DFT results

With r²SCAN, we obtain for the (100) surface of K2HgSnTe4 in I-42m an E_vac − E_VBM of 5.50 eV.
With HSE06, we obtain for the (101) CH3NH3AsO2·H2O surface in P21 (outermost layer 2 H, subsurface O, from the bulk band edges) an E_vac − E_VBM of 5.38 eV.
Calculations on the (001) surface of AgInP2O7 in P21/c (ending in half a plane of O over half a plane of O, P, P, O, O, half a plane of O, half a plane of O, O, Ag, 2 In, Ag, O, 2 O, 2 O, O, O, P, P, P, P, O, O, 2 O, 2 O and O, from the bulk band edges) with r²SCAN yield an E_vac − E_VBM of 10.07 eV.
Calculations on the (010) BeCdTe2 surface in Pna21 with r2SCAN+rVV10 yield an E_vac − E_VBM of 5.53 eV.
With HSE06, we obtain for the (10-14) ordered Sr0.5Ca0.5Te surface in R-3m (outermost layer SrCaTe2, subsurface SrCaTe2, from the bulk band edges) an E_vac − E_VBM of 4.92 eV.
Calculations on the (010) surface of Sr2SnS5 in P21212 (ending in S over SrS, from the bulk band edges) with r²SCAN yield an E_vac − E_VBM of 5.55 eV.
Calculations on the (10-10) alpha-ILiO3 surface (18.7-Å-thick slab) with vdW-DF-C09 yield an E_vac − E_VBM of 6.34 eV.
Calculations on the (21-30) surface of w-BN in P63mc (ending in BN over BN, from the bulk band edges) with HSE06 yield an E_vac − E_VBM of 7.22 eV.
With r2SCAN+rVV10, we obtain for the (112) BaTe2 surface in I4/mcm (outermost layer a half layer of Ba2Te2, subsurface Te, from the bulk band edges) an E_vac − E_VBM of 3.77 eV.
With r2SCAN+rVV10, we obtain for the (0001) GeInTe3 surface in P-31m an E_vac − E_VBM of 5.49 eV.
With HSE06, we obtain for the (011) surface of Pb6O4(BO3)(NO3) in Pmmn (ending in O over O, from the bulk band edges) an E_vac − E_VBM of 6.23 eV.
With r²SCAN, we obtain for the (11-1) surface of Cs3BAs2 in C2/c an E_vac − E_VBM of 2.78 eV.
With HSE06, we obtain for the (001) Ag2F5 surface in P-1 (outermost layer F, subsurface F and 2 Ag, from the bulk band edges) an E_vac − E_VBM of 8.92 eV.
Calculations on the (311) half-Heusler PtSbY surface (outermost layer a half layer of Y, subsurface Sb, from the bulk band edges) with r²SCAN yield an E_vac − E_VBM of 3.10 eV.
With HSE06, we obtain for the (010) ordered Sn0.5Ge0.5Te surface in Pm (outermost layer a half layer of SnTe, subsurface GeTe, from the bulk band edges) an E_vac − E_VBM of 4.17 eV.
With HSE06, we obtain for the (101) chalcopyrite AlCuSe2 surface (outermost layer Se, subsurface Al, Se and Al, from the bulk band edges) an E_vac − E_VBM of 6.01 eV.
With r²SCAN, we obtain for the (001) MoO6Sc2 surface in P42/mnm (9.3-Å-thick slab) an E_vac − E_VBM of 4.82 eV.
With HISS, we obtain for the (100) surface of Cs2RbMnO4 in Imm2 (6.3 Å film) an E_vac − E_VBM of 4.95 eV.
Calculations on the (11-1) surface of LiSr2Al(CN2)4 in C2/c (ending in 2 Sr over N, from the bulk band edges) with HSE06 yield an E_vac − E_VBM of 5.61 eV.
With r2SCAN+rVV10, we obtain for the (0001) ordered W0.5Mo0.5S2 surface in P-3m1 an E_vac − E_VBM of 5.35 eV.
Calculations on the (111) Ga3Ir surface in P42/mnm (outermost layer a half layer of Ga, subsurface Ga, from the bulk band edges) with HSE06 yield an E_vac − E_VBM of 4.58 eV.
With r²SCAN, we obtain for the (001) surface of Te2O5 in P21 an E_vac − E_VBM of 7.42 eV.
Calculations on the (10-11) CaO3Zr surface in R-3c (outermost layer CaO, subsurface O, from the bulk band edges) with HSE06 yield an E_vac − E_VBM of 7.05 eV.
With r²SCAN, we obtain for the (110) CuGaS4Sn surface in I-4 (outermost layer a half layer of GaS2, subsurface CuSnS2, from the bulk band edges) an E_vac − E_VBM of 6.10 eV.
With HSE06, we obtain for the (011) BaN6 surface in P21/m (outermost layer 4 N, subsurface N, from the bulk band edges) an E_vac − E_VBM of 6.84 eV.
Calculations on the (110) AlCl6Fr2Na surface in Fm-3m (14.6-Å-thick slab) with OFR2 yield an E_vac − E_VBM of 6.37 eV.
With r2SCAN+rVV10, we obtain for the (101) BiBrSe surface in Pnma (outermost layer Br, subsurface Br and Bi, from the bulk band edges) an E_vac − E_VBM of 6.30 eV.
Calculations on the (001) C14H14CoN2O8 surface in P-1 (outermost layer a half layer of O, subsurface H, from the bulk band edges) with r2SCAN+rVV10 yield an E_vac − E_VBM of 6.22 eV.
Calculations on the (010) LaMgO6SrTa surface in Pc (outermost layer O, subsurface O and La, from the bulk band edges) with r²SCAN yield an E_vac − E_VBM of 6.73 eV.
With r²SCAN, we obtain for the (11-20) B6HfO18Sr7 surface in R-3 (outermost layer O, subsurface a half layer of Sr and Sr, from the bulk band edges) an E_vac − E_VBM of 4.37 eV.
With HSE06, we obtain for Se substituting for As in a sheet of AsP3 (1 in 12) (remark: doubtful) an E_vac − E_VBM of 5.79 eV.
With r2SCAN+D3(BJ), we obtain for a sheet of Ga2SeS in Pmn21 (1 layer) an E_vac − E_VBM of 6.23 eV.